| crystal | symmetry | case | functional | remark | result | experiment |
|---|---|---|---|---|---|---|
| Tl3CeAc2Se6 | C2/m | - | r2SCAN+rVV10 | - | volume 32.9 Å³ per atom | - |
| single-layer BiOBr/Nb(110) interface | - | - | r2SCAN+rVV10 | - | unrelaxed work of separation 0.700 J/m²; spacing 2.737 Å; work function of the contact 4.686 eV; change of vacuum level on adding the sheet -0.471 eV | - |
| BaSr₃Zn₄Sn₁₉ | R3c, No. 161 | - | r2SCAN+rVV10 | - | formation energy -0.25 eV per atom | - |
| CeRh₆Ge₄ | P6̄m2, No. 187 | - | r²SCAN | - | mean Bader charge (Ce) 1.60 e; mean Bader charge (Rh) -0.45 e; mean Bader charge (Ge) 0.27 e | - |
| RbTl₂AuO₂ | Pnnm, No. 58 | - | r2SCAN+rVV10 | - | field gradient Vzz (O) 8.17 ×10²¹ V/m²; field gradient's asymmetry (O) 0.34; quadrupole coupling size (O) 5.06 MHz; highest NQR line (O) 1.49 MHz | - |
| CaAu₃Ge | P4/nmm, No. 129 | - | r2SCAN+rVV10 | - | formation energy -0.47 eV per atom | - |
| arsenous iodide (AsI₃) | R3̄, No. 148 | - | LAK | - | lattice constant a 7.381 Å; lattice constant c 22.569 Å | a = 7.187 Å (BiI3 type) |
| Ag₄RhCu | I422, No. 97 | on the lattice of Mg4RhCu | r²SCAN | - | lowest optical phonon at the zone centre (negative if imaginary) 24.06 cm⁻¹ | - |
| K₄U₃S₁₀ | I4mm, No. 107 | - | r2SCAN+rVV10 | - | spin polarisation of current 98 % | - |
| LaAu3Ga4 | P4/mmm | - | r²SCAN | - | colour CIELAB (L*) 82; colour CIELAB (a*) -5; colour CIELAB (b*) 1; colour CIELAB (C*) 5 | - |
| AgCu₂PS₄ | Pmn2₁, No. 31 | point defect Ag_Cu, in the growth that favours it most | r2SCAN with HSE06 band edges | further charges may be stable | formation energy with Fermi level at valence band top (charge 0) 0.16 eV | - |
| Pd(O₂)F₂ | P1̄, No. 2 | - | r2SCAN+rVV10 | - | hole mass (at 7° from [01−1]) 3.1 m_e; hole mass (at 19° from [1−1−1]) 5.2 m_e; hole mass (at 23° from a) 18 m_e | - |
| Y₂PdGa₆ | Fm3̄m, No. 225 | - | r²SCAN | - | interband ε2 (0.5 eV) 43; interband ε2 (0.75 eV) 29; interband ε2 (1 eV) 27; interband ε2 (1.25 eV) 30; interband ε2 (1.5 eV) 32; interband ε2 (2 eV) 33 | - |
| Er₃FeSi₃ | C2/m, No. 12 | - | r²SCAN | - | states at the Fermi level per eV per atom of its element (Er 5d) 0.61; states at the Fermi level per eV per atom of its element (Fe 3d) 0.72; states at the Fermi level per eV per atom of its element (Si 3p) 0.16 | - |
| BaGaH₅ | P2₁, No. 4 | - | r²SCAN | - | mean on site force constant (Ba) 71 N/m; mean on site force constant (Ga) 277 N/m; mean on site force constant (H) 74 N/m | - |
| strontium zirconium selenide (SrZrSe₃) | Pnma, No. 62 | (001) slab | r²SCAN | - | surface energy 0.52 J/m² | - |
| AuAsOS | P2₁, No. 4 | point defect N_S, site 2a at 0.22 0.2 0.81, in the growth that favours it most | r2SCAN with HSE06 band edges | further charges may be stable | formation energy with Fermi level at valence band top (charge +1) 3.12 eV; formation energy with Fermi level at valence band top (charge 0) 3.02 eV; formation energy with Fermi level at valence band top (charge -1) 4.26 eV | - |
| Mn₃Br₇Cl | P3m1, No. 156 | - | r2SCAN+U+rVV10 | - | exfoliation energy 13.3 meV/Å²; exfoliation energy 58 meV/atom; exfoliation energy from a better stacking 13.9 meV/Å²; layer states at Fermi level 0.50 per eV per atom | - |
| ZrPt₅As | P4/mmm, No. 123 | - | r²SCAN | - | interband ε2 (0.5 eV) 77; interband ε2 (0.75 eV) 40; interband ε2 (1 eV) 29; interband ε2 (1.25 eV) 24; interband ε2 (1.5 eV) 26; interband ε2 (2 eV) 29 | - |
| monoclinic Cu₂GeSe₃(010) covered by L12 NbRh₃(110) | - | - | r2SCAN+rVV10 with HSE06 band edges | this method failed a lab check: a barrier's change between two metals on one substrate | electron barrier 0.124 eV; hole barrier 0.359 eV | - |
| BaIr3Si7 | R-3c | - | r²SCAN | - | interband ε2 (0.5 eV) 27; interband ε2 (0.75 eV) 19; interband ε2 (1 eV) 16; interband ε2 (1.25 eV) 11; interband ε2 (1.5 eV) 13; interband ε2 (2 eV) 13 | - |
| film of cubic GeTe(100) on orthorhombic BaCu₂Se₂(100), coincidence cell 2 | - | - | r2SCAN+rVV10 | - | work of separation 0.710 J/m²; shortest distance across 2.54 Å; interface dipole -0.382 eV | - |
| La₆MnSb₂ | P6̄2m, No. 189 | - | r2SCAN with spin–orbit coupling | - | orbital moments (spins along a, Mn) -0.019 μB | - |
| LuTi₃Nb₂Mn₁₂ | Cm, No. 8 | - | r²SCAN | the magnetic order is undecided | largest atomic moment 3.16 μB; magnetisation 0.05 T; size of the spin polarisation at Fermi level 0.00 % | - |
| NbVO₅ | P4/n, No. 85 | temperature: 300 | HSE | - | lattice thermal conductivity in its best direction at 300 K by the Boltzmann equation in HSE06 6.51 W/(m K); mean lattice thermal conductivity with one isotope of each element at 300 K by the Boltzmann equation in HSE06 5.24 W/(m K); share of the heat-carrying phonons' scattering that is by four-phonon collisions at 300 K by the Boltzmann equation in HSE06 13.7 %; free path beyond which half of the heat is carried at 300 K by the Boltzmann equation in HSE06 20.5 nm; lattice thermal conductivity along a at 300 K by the Boltzmann equation in HSE06 6.51 W/(m K); lattice thermal conductivity along b at 300 K by the Boltzmann equation in HSE06 6.51 W/(m K) | - |
| Zr₂Ru₃IrSi₂Ge | Amm2, No. 38 | - | r²SCAN | - | density of states within about 0.2 eV of the Fermi level 0.470 states/eV per atom | - |
| Ba₂RuRhGa₆ | Immm, No. 71 | - | r²SCAN | - | unscreened plasma energy of free electrons 1.86 eV; least unscreened plasma energy over polarisations 1.74 eV; lowest plasmon 12.47 eV; sunlight absorbed by an opaque piece 51 %; daylight through a 10 nm film 24 %; width of hyperbolic range 0.00 eV | - |
| Na₆ICl₅ | C2/m, No. 12 | - | HSE | - | computed least direct gap 5.55 eV; computed band gap with spin-orbit coupling 5.33 eV; computed least direct gap with spin-orbit coupling 5.33 eV | - |
| NaPdTl2F6 | I4/mmm | (100) surface, 11.9 Å film | r²SCAN | - | work function 5.53 eV | - |
| cobaltous chromate (CoCrO₄) | I4₁md, No. 109 | - | r2SCAN+U | - | magnetic moment 0.17 μB per atom | - |
| C₅HF₄N | Pnma, No. 62 | - | r2SCAN+rVV10 | - | quadrupole coupling size (N) 4.07 MHz; highest NQR line (N) 3.11 MHz | - |
| SrLa₃Rh₈ | R3m, No. 160 | - | r²SCAN | - | reflectance (450 nm) 51 %; reflectance (550 nm) 58 %; reflectance (633 nm) 66 %; reflectance (650 nm) 67 % | - |